DFT results

Crystal; Symmetry; Case; Method; Remark; ΔE relative to the FM-initialized calculation [meV per Fe atom]
Fe6InSi; R-3m; no spin; r²SCAN; doubtful: it includes the strain energy of another functional's geometry; 773.7